DFT results

At the r2SCAN+U level, tetragonal Cs2PbCuF6 (space group No. 139) shows a field gradient Vzz (Cs) of 2.74 ×10²¹ V/m², a field gradient's asymmetry (Cs) of 0.00, a quadrupole coupling size (Cs) of 0.227 MHz, a highest NQR line (Cs) of 0.049 MHz, a field gradient Vzz (Pb) of -16.3 ×10²¹ V/m² and a field gradient's asymmetry (Pb) of 0.02.

According to DFT (r2SCAN), the (001) surface of Cs2(UO2)2(SO4)3 (space group P-421m) (ending in half a plane of Cs over Cs, from the bulk band edges) has a surface ionization energy of 6.2 eV.

At the r2SCAN+rVV10 level, monoclinic Y4Te2SeS4 (space group No. 12) shows a shear modulus of 30.8 GPa, a Young's modulus of 78.8 GPa, a Poisson ratio of 0.28, a density of 4.66 g/cm³, a hydrostatic bulk modulus of 59.5 GPa and a universal anisotropy index of 0.26.

At the DFT (r2SCAN) level, Cs2Zn2Si8O19 (space group C2) shows a mean electron effective mass of 0.52 m_e.

According to DFT (r2SCAN), orthorhombic HfCuAl2 (space group No. 63) has a quadrupole coupling size (Cu) of 20.7 MHz, a highest NQR line (Cu) of 11.4 MHz, a field gradient Vzz (Al) of 1.20 ×10²¹ V/m², a field gradient's asymmetry (Al) of 0.40, a quadrupole coupling size (Al) of 4.26 MHz and a highest NQR line (Al) of 1.24 MHz.

According to DFT (r2SCAN), cubic ordered In0.75Al0.25P (space group No. 215) has a density of 4.24 g/cm³, an energy above competing phases of 9 meV/atom and a cohesive energy of 3.51 eV/atom.

At the DFT (r2SCAN) level, tetragonal Sc5HfPd4 (space group No. 123) shows a resistivity times mean free path along worst axis of 27.3 ×10⁻¹⁶ Ω m².

At the DFT (r2SCAN) level, tetragonal Y2Pd3Ga4Al (space group No. 115) shows a field gradient Vzz (Y) of 4.81 ×10²¹ V/m², a field gradient's asymmetry (Y) of 0.03, a field gradient Vzz (Al) of -0.75 ×10²¹ V/m², a field gradient's asymmetry (Al) of 0.00, a quadrupole coupling size (Al) of 2.66 MHz and a highest NQR line (Al) of 0.797 MHz.

At the DFT (r2SCAN) level, Zr3Cu5Al6 (space group Pmmn) shows a magnetisation of 0.030 T and a spin polarisation at Fermi level of 14 %.

At the r2SCAN+rVV10 level, the (010) face of orthorhombic Cs2PdBi2 (space group No. 63) (Cs-terminated, with Cs and 2 Bi beneath, from the bulk band edges) shows a surface electron affinity of 1.8 eV.

According to the study of adsorption in BEEF-vdW (on RPBE's structures), the (10-11) face of rhombohedral Ca3Ag2Al7 (space group No. 166) has a spread of the adsorption energy of N over BEEF-vdW's ensemble of 0.51 eV.

According to DFT-PBEsol, monoclinic Cr2AgS4 (space group No. 12) has a volume of 17 Å³/atom.

At the hybrid DFT (HSE06) level, BaSrS2O8 (space group R-3) shows a lowest optical phonon at the zone centre (negative if imaginary) of 58.81 cm⁻¹.

At the DFT (r2SCAN) level, orthorhombic Ce2Ni2Sn (space group No. 71) shows a magnetisation of 0.22 T and a spin polarisation at Fermi level of 76 %.

At the r2SCAN shifted to the HSE06 gap level, monoclinic AuGeTeO6 (space group No. 15) shows a refractive index at 589 nm (along b) of 2.26, a refractive index at 589 nm (at 42° from c) of 2.31 and a refractive index at 589 nm (at 45° from a) of 3.98.

According to rVV10, a nanosheet of monoclinic ZrSn2SSe5 (space group No. 8) (1 layer thick) has a cleavage energy of 0.4 J/m2.